crystal	space group	case	expt.	theory	remark	result
Sc32Sb31	Im-3m	no spin	-	r2SCAN	-	density 5.73 g cm⁻³; crystal binding energy relative to isolated atoms 3.98 eV atom⁻¹; Fermi-level density of states 0.903 per eV per atom
La4RuSn	C2/c	-	-	r2SCAN	-	density 6.77 g cm⁻³
amorphous HfLaMgON (21.1 at.% Hf, 15.9 at.% La, 3.7 at.% Mg, 38.6 at.% O and 20.8 at.% N)	-	-	-	r²SCAN+rVV10	a learned potential made the glass	density 7.716 g cm⁻³; tensile modulus 107.806 GPa; ⟨CN_cation⟩ 5.824; bond length averaged over all bonds 2.279 Å; E_form -2.918 eV atom⁻¹
amorphous silicon yttrium lanthanum oxide (Y/(Si+Y+La) = 0.18, La/(Si+Y+La) = 0.05)	-	-	-	a learned potential	-	density 2.926 g cm⁻³; number of atoms per unit volume 68.001 atoms/nm³; ⟨CN_cation⟩ 4.522
Er2CoGe2	C2/m	-	-	r2SCAN	-	density 9.39 g cm⁻³; energy above the lowest-energy combination of other phases 15 meV atom⁻¹; Fermi-level density of states 0.50 per eV per atom
ZnBe3Te4	C2	-	-	r2SCAN	-	density 5.21 g cm⁻³; energy above the lowest-energy combination of other phases 8 meV atom⁻¹; crystal binding energy relative to isolated atoms 3.23 eV atom⁻¹
UMn6Ge6	Immm	-	-	r2SCAN	-	density 8.67 g cm⁻³; energy above the lowest-energy combination of other phases 53 meV atom⁻¹; crystal binding energy relative to isolated atoms 3.90 eV atom⁻¹; Fermi-level density of states 0.61 per eV per atom
amorphous zinc gallium oxide (Ga/(Zn+Ga) = 0.49)	-	-	-	r²SCAN+rVV10	a learned potential made the glass	density 5.32 g cm⁻³
LiMg2GaSe4	Pmn21	-	-	r²SCAN+rVV10	-	density 3.72 g cm⁻³; energy above the lowest-energy combination of other phases 17 meV atom⁻¹; crystal binding energy relative to isolated atoms 3.63 eV atom⁻¹
amorphous Ge–As–Se (32 at.% Ge, 32 at.% As and 36 at.% Se)	-	-	-	r²SCAN+rVV10	a learned potential made the glass	density 4.670 g cm⁻³; tensile modulus 28.915 GPa; average coordination number Z 2.977; bond length averaged over all bonds 2.450 Å; E_form -0.046 eV atom⁻¹
CaYHf2N4	R-3m	-	-	r2SCAN	-	density 8.72 g cm⁻³; energy above the lowest-energy combination of other phases -9 meV atom⁻¹; Fermi-level density of states 0.15 per eV per atom
amorphous Zr52Hf27Sr21 oxynitride with 16% N	-	-	-	r²SCAN+rVV10	a learned potential made the glass	density 6.257 g cm⁻³; tensile modulus 122.385 GPa; ⟨CN_cation⟩ 6.260; bond length averaged over all bonds 2.245 Å; E_form -3.271 eV atom⁻¹
amorphous As–Se–S (39 at.% As, 55 at.% Se and 6 at.% S)	-	-	-	r²SCAN+rVV10	a learned potential made the glass	density 4.295 g cm⁻³; tensile modulus 15.107 GPa; average coordination number Z 2.403; bond length averaged over all bonds 2.412 Å; E_form -0.039 eV atom⁻¹
chalcopyrite LiAlTe2	-	-	-	r²SCAN+rVV10	-	density 4.05 g cm⁻³; energy above the lowest-energy combination of other phases -56 meV atom⁻¹; crystal binding energy relative to isolated atoms 3.42 eV atom⁻¹
LaRuZn3	P21/m	-	-	r2SCAN	-	density 8.08 g cm⁻³
Sc2FeZn4Ge2	I4/mmm	-	-	r2SCAN	-	density 6.031 g cm⁻³; mean distance to the closest neighbouring atom 2.599 Å; length of lattice vector a 3.905 Å; cell length c 19.95 Å; mean bond length between the Zn site and its 11 nearest neighbours 2.766 Å
NaTiS2	P-3m1	-	-	r2SCAN	-	density 3.095 g cm⁻³; mean distance to the closest neighbouring atom 2.567 Å; length of lattice vector a 3.512 Å; cell length c 6.782 Å; mean bond length between the Ti site and its 6 nearest neighbours 2.483 Å
SrNb2O6	P4/mmm	-	SrNb2O6 (monoclinic, P21/c): density = 5.11 g/cm³ (298 K)	r2SCAN	-	density 4.97 g cm⁻³; crystal binding energy relative to isolated atoms 6.61 eV atom⁻¹
amorphous Co–Y–B (59 at.% Co, 25 at.% Y and 16 at.% B)	-	-	-	r2SCAN	a learned potential made the glass	density 6.63 g cm⁻³
MnRuP4	P2/m	-	-	PBEsol	-	density 5.686 g cm⁻³; mean distance to the closest neighbouring atom 2.270 Å; length of lattice vector a 5.066 Å; b-axis length 2.784 Å; cell length c 5.796 Å; lattice parameter β (conventional cell) 90.47 degrees
LiBaN	Pnma	-	-	r2SCAN	-	density 4.72 g cm⁻³; energy above the lowest-energy combination of other phases 34 meV atom⁻¹; crystal binding energy relative to isolated atoms 3.32 eV atom⁻¹
AgPS4	P-1	-	-	rev-vdW-DF2	-	density 2.91 g cm⁻³; energy above the lowest-energy combination of other phases 72 meV atom⁻¹
TbCo4Ga	P6/mmm	-	-	r2SCAN	-	density 8.98 g cm⁻³; energy above the lowest-energy combination of other phases 15 meV atom⁻¹; Fermi-level density of states 0.68 per eV per atom
Sc4HfN4	I4/m	-	-	r2SCAN	-	density 5.97 g cm⁻³; energy above the lowest-energy combination of other phases 58 meV atom⁻¹; crystal binding energy relative to isolated atoms 6.52 eV atom⁻¹; Fermi-level density of states 0.26 per eV per atom